With r²SCAN with HSE06 band edges, we obtain for F on the O site (F(O)) in BiYO3 (Pnma, orthorhombic) (8d: 0.18, 0.57, 0.66) a number of unpaired electrons in the +1 charge state of 0.00, a number of unpaired electrons in the 0 charge state of 1 and a number of unpaired electrons in the -1 charge state of 0.00.
With r²SCAN with HSE06 band edges, we obtain for the O self-interstitial (O(i)) in delta-SrSiO3 a number of unpaired electrons in the +1 charge state of 1, a number of unpaired electrons in the 0 charge state of 0.00, a number of unpaired electrons in the -1 charge state of 1 and a number of unpaired electrons in the -2 charge state of 0.00.
With r²SCAN+rVV10 with HSE06 band edges, we obtain for a Zn vacancy defect (Vac(Zn)) in ZnCdSe2 (Pmn21, orthorhombic) (remark: further charges may be stable) a number of unpaired electrons in the +2 charge state of 0.00, a number of unpaired electrons in the -1 charge state of 1 and a number of unpaired electrons in the -2 charge state of 0.00.
With r²SCAN with HSE06 band edges, we obtain for the O self-interstitial (O(i)) in Rb2Bi2Se3O9F2 (Cm, monoclinic) (remark: further charges may be stable) a number of unpaired electrons in the +1 charge state of 1, a number of unpaired electrons in the 0 charge state of 0.00 and a number of unpaired electrons in the -2 charge state of 0.00.
With r²SCAN with HSE06 band edges, we obtain for Zr on the Sc site (Zr(Sc)) in Ba2Sc2B4O11 (C2/c, monoclinic) (4c lattice site at (0.25, 0.25, 0) in reduced coordinates) (remark: further charges may be stable) a number of unpaired electrons in the +1 charge state of 0.00 and a number of unpaired electrons in the 0 charge state of 1.
With r²SCAN+rVV10 with HSE06 band edges, we obtain for Se on the Cl site (Se(Cl)) in Nb6LiCl19 (Pmma, orthorhombic) (Wyckoff position 4j (0.15, 0.5, 0.93)) a number of unpaired electrons in the +1 charge state of 0.00, a number of unpaired electrons in the 0 charge state of 1 and a number of unpaired electrons in the -1 charge state of 0.00.
Calculations on N on Se's site in rock-salt MgSe (Fm-3m) with r²SCAN with HSE06 band edges (remark: further charges may be stable) yield a number of unpaired electrons in the 0 charge state of 1 and a number of unpaired electrons in the -1 charge state of 0.00.
With r²SCAN with HSE06 band edges, we obtain for Eu on the Ag site (Eu(Ag)) in chalcopyrite GaAgS2 (remark: further charges may be stable) a number of unpaired electrons in the +1 charge state of 7.
With r²SCAN with HSE06 band edges, we obtain for Ba on Y's site in cubic Y2O3 (Ia-3) (site 8a at 0 0 0) (remark: further charges may be stable) a number of unpaired electrons in the 0 charge state of 1 and a number of unpaired electrons in the -1 charge state of 0.00.
With r²SCAN with HSE06 band edges, we obtain for O on the S site (O(S)) in tetragonal SiS2 a number of unpaired electrons in the +1 charge state of 1, a number of unpaired electrons in the 0 charge state of 0.00 and a number of unpaired electrons in the -2 charge state of 0.00.
With r²SCAN with HSE06 band edges, we obtain for a Na vacancy defect (Vac(Na)) in UBa2Na2O2S4 (P-1, triclinic) (remark: further charges may be stable) a number of unpaired electrons in the 0 charge state of 1 and a number of unpaired electrons in the -1 charge state of 0.00.
With r²SCAN with HSE06 band edges, we obtain for N on the O site (N(O)) in La2SiO5 (C2/c, monoclinic) (8f (0.12, 0.22, 0.31)) a number of unpaired electrons in the +1 charge state of 2, a number of unpaired electrons in the 0 charge state of 1 and a number of unpaired electrons in the -1 charge state of 0.00.
With r²SCAN with HSE06 band edges, we obtain for an Ag vacancy defect (Vac(Ag)) in Ag6SiO8Se (I41/amd, tetragonal) (8e site (0, 0.25, 0.11)) a number of unpaired electrons in the 0 charge state of 1 and a number of unpaired electrons in the -1 charge state of 0.00.
Calculations on Li on the Sr site (Li(Sr)) in SrBa2TeO6 (R-3, rhombohedral) with r²SCAN with HSE06 band edges yield a number of unpaired electrons in the +1 charge state of 0.00, a number of unpaired electrons in the 0 charge state of 1 and a number of unpaired electrons in the -1 charge state of 0.00.
With r²SCAN with HSE06 band edges, we obtain for Cr on the In site (Cr(In)) in In4Bi2S9 (P-3c1, trigonal) (4d (1/3, 2/3, z) with z = 0.02) (remark: further charges may be stable) a number of unpaired electrons in the 0 charge state of 3 and a number of unpaired electrons in the -1 charge state of 4.
With r²SCAN with HSE06 band edges, we obtain for Sc on the Mg site (Sc(Mg)) in MgSrF4 (Cmc21, orthorhombic) a number of unpaired electrons in the +1 charge state of 0.00, a number of unpaired electrons in the 0 charge state of 1 and a number of unpaired electrons in the -1 charge state of 0.00.
With r²SCAN+rVV10 with HSE06 band edges, we obtain for Hf on Ac's site in AcCl3 (P63/m) (remark: further charges may be stable) a number of unpaired electrons in the +1 charge state of 0.00, a number of unpaired electrons in the 0 charge state of 1 and a number of unpaired electrons in the -1 charge state of 2.
With r²SCAN with HSE06 band edges, we obtain for N on the O site (N(O)) in Ba2BO3Br (P-3m1, trigonal) a number of unpaired electrons in the +1 charge state of 2, a number of unpaired electrons in the 0 charge state of 1 and a number of unpaired electrons in the -1 charge state of 0.00.
With r²SCAN+rVV10 with HSE06 band edges, we obtain for Sb on the Se site (Sb(Se)) in In2BiSe4 (P4/nnc, tetragonal) a number of unpaired electrons in the +3 charge state of 0.00, a number of unpaired electrons in the +2 charge state of 1, a number of unpaired electrons in the +1 charge state of 0.00, a number of unpaired electrons in the 0 charge state of 1 and a number of unpaired electrons in the -1 charge state of 0.00.
Calculations on an O vacancy defect (Va(O)) in Na3VO4·3H2O (R3, rhombohedral) (crystallographic site 3a located at 0, 0, 0.81) with r²SCAN with HSE06 band edges (remark: further charges may be stable) yield a number of unpaired electrons in the +2 charge state of 0.00, a number of unpaired electrons in the +1 charge state of 1 and a number of unpaired electrons in the 0 charge state of 0.00.
With r²SCAN with HSE06 band edges, we obtain for La on the Sr site (La(Sr)) in V2Sr2O7 (C2/m, monoclinic) a number of unpaired electrons in the +1 charge state of 0.00 and a number of unpaired electrons in the 0 charge state of 1.
Calculations on La on Ba's site in BaZnSnS4 (Fdd2) (site 8a at 0 0 0.0) with r²SCAN+rVV10 with HSE06 band edges yield a number of unpaired electrons in the +1 charge state of 0.00, a number of unpaired electrons in the 0 charge state of 1 and a number of unpaired electrons in the -1 charge state of 0.00.
With r²SCAN with HSE06 band edges, we obtain for Nb on the Y site (Nb(Y)) in monoclinic NbYO4 (remark: further charges may be stable) a number of unpaired electrons in the +2 charge state of 0.00, a number of unpaired electrons in the +1 charge state of 1 and a number of unpaired electrons in the 0 charge state of 2.
With r²SCAN with HSE06 band edges, we obtain for an O vacancy defect (Vac(O)) in MoCu2O4 (Fddd, orthorhombic) a number of unpaired electrons in the 0 charge state of 0.00, a number of unpaired electrons in the -1 charge state of 1 and a number of unpaired electrons in the -2 charge state of 0.00.